Simulation summary

We ran r2SCAN+rVV10 on C₁₀H₆N₂O₄S (P1̄) and found that its nearest-neighbour H–N distance is 1.03 Å, its nearest-neighbour C–H distance is 1.08 Å, its nearest-neighbour C–O distance is 1.21 Å, its nearest-neighbour O–N distance is 1.22 Å, its smallest carbon–carbon separation d_min is 1.35 Å and its nearest-neighbour C–S distance is 1.74 Å.
We ran r2SCAN on Nb₁₂Rh₃Ta (Pmmm) and found that its interband ε_2 at 0.5 eV is 107, its interband ε_2 at 0.75 eV is 86, its interband ε_2 at 1 eV is 74, its interband ε_2 at 1.25 eV is 59, its interband ε_2 at 1.5 eV is 48 and its interband ε_2 at 2 eV is 38.
We ran r2SCAN on Hf₂N₃Sc (C2/m) and found that its shear modulus G is 186 GPa and its E is 450 GPa.
We ran r2SCAN+U shifted to the HSE06 gap on Na₂NiO₈Se₂ (P1̄) and found that its refractive index extrapolated to infinite wavelength is 1.69, its electronic dielectric constant is 2.85, its index of refraction at 589 nm is 1.71, its optical birefringence (λ → ∞) is 0.109, its birefringence at 589 nm is 0.115 and its Abbe number (ν_d) is 46.